monoclinic Be2MgTe3 (space group Cc)
functional: r2SCAN+rVV10
cell volume V: 616.6 Å³
number of atoms in the cell: 24
volume per atom: 25.69 Å³

B1 niobium carbide
functional: DFT-PBE
unit cell volume (8 atoms): 91.02 Å³

TaCrH (space group Amm2)
functional: DFT-PBE
unit-cell volume: 64.28 Å³
number of atoms in the cell: 6
volume per atom: 10.71 Å³

tetragonal CoMn (space group P4/mmm)
functional: MEAM (force field)
volume of the conventional unit cell: 22.86 Å³
number of atoms in the cell: 2

orthorhombic Mo2W (space group Fmmm)
functional: SevenNet-0 (machine-learned potential)
cell volume V: 192.7 Å³
number of formula units Z: 4
volume per atom: 16.06 Å³

tetragonal As4Ca4Hf (space group P-421c)
functional: DFT-r2SCAN
unit cell volume (Z = 2): 497.5 Å³
volume per atom: 27.64 Å³

orthorhombic InSn (space group Fddd)
functional: DFT-r2SCAN
unit-cell volume (16 atoms): 430.3 Å³

hexagonal copper(II) selenide
functional: DFT-PBE
unit cell volume: 250.6 Å³
number of atoms in the cell: 12
volume per atom: 20.88 Å³

KNO3 phase IV (space group Pnma)
functional: PET-MAD-S 1.6+D3(BJ) (machine-learned potential)
unit cell volume: 300.4 Å³
number of formula units Z: 4

monoclinic PdPtSi2 (space group P21/m)
functional: DFT-r2SCAN
cell volume (8 atoms): 119.7 Å³
volume per atom: 14.96 Å³

orthorhombic AlF5Mg (space group Immm)
functional: DFT-r2SCAN
unit cell volume (Z = 2): 158.2 Å³
volume per atom: 11.30 Å³

monoclinic ordered Hf0.5Ti0.5S2 (space group P2/m)
functional: PBE+D3(BJ)
cell volume V (6 atoms): 118.8 Å³
volume per atom: 19.81 Å³

trigonal O4Pt4S3Se (space group P3m1)
functional: r2SCAN+rVV10
unit cell volume: 172.9 Å³
number of formula units Z: 1

tetragonal La2O5Se2Zr2 (space group I4/mmm)
functional: DFT-r2SCAN
cell volume (Z = 2): 413.8 Å³

rhombohedral O11PbTa2V2 (space group R-3m)
functional: DFT-r2SCAN
volume of the conventional unit cell (hexagonal axes, Z = 3): 723.8 Å³

AgPtCuAl (space group Pmmm)
functional: EAM (force field)
unit cell volume: 58.49 Å³
number of atoms in the cell: 4

trigonal AlInN3Sc (space group P3m1)
functional: PET-MAD-S 1.6 (machine-learned potential)
volume of the unit cell: 64.16 Å³
number of formula units Z: 1

B4 magnesium sulfide
functional: DFT-PBE
unit-cell volume (4 atoms): 92.19 Å³
volume per atom: 23.05 Å³

hcp silver (space group P63/mmc)
functional: PBE+rVV10L
cell volume (2 atoms): 34.82 Å³
volume per atom: 17.41 Å³

Sn3AsTeS (space group P21/m)
functional: r2SCAN+rVV10
conventional cell volume: 367.2 Å³
number of atoms in the cell: 12
volume per atom: 30.60 Å³

LiBPO4F (space group Cc)
functional: DFT-r2SCAN
cell volume V (32 atoms): 352.6 Å³

Hg2ZnSe3 (space group Imm2)
functional: Stillinger-Weber (force field)
conventional cell volume: 314.7 Å³
number of atoms in the cell: 12

cubic Ir3Rh (space group Pm-3m)
functional: HSE12s
cell volume V (Z = 1): 54.91 Å³

tetragonal CMn2N3 (space group P-4m2)
functional: r2SCAN+rVV10
unit cell volume (Z = 1): 73.98 Å³
volume per atom: 12.33 Å³

ScLiSTe (space group R-3m)
functional: DFT (LDA)
conventional cell volume (hexagonal axes, 24 atoms): 506.9 Å³
volume per atom: 21.12 Å³

HfWO5 (space group I4mm)
functional: SevenNet-0 (machine-learned potential)
volume of the conventional unit cell: 276.3 Å³
number of atoms in the cell: 14

rhombohedral Co4Pd (space group R-3m)
functional: SevenNet-l3i5 (machine-learned potential)
unit cell volume (hexagonal axes): 180.5 Å³
number of atoms in the cell: 15
volume per atom: 12.03 Å³

CaSrF2 (space group R-3m)
functional: DFT-PBEsol
volume of the conventional unit cell (hexagonal axes): 261.4 Å³
number of formula units Z: 3
volume per atom: 21.78 Å³

monoclinic Ge5MoSiW2 (space group C2)
functional: DFT-PBEsol
conventional cell volume: 263.2 Å³
number of atoms in the cell: 18

β-cristobalite-type germanium dioxide (space group I-42d)
functional: DFT-r2SCAN
volume of the conventional unit cell: 192.7 Å³
number of atoms in the cell: 12
volume per atom: 16.06 Å³

RbAu (space group Pm-3m)
functional: DFT-PBEsol
unit cell volume (2 atoms): 65.81 Å³
volume per atom: 32.90 Å³

monoclinic AuGa3N20O56 (space group C2)
functional: r2SCAN+rVV10
volume of the unit cell (160 atoms): 1941 Å³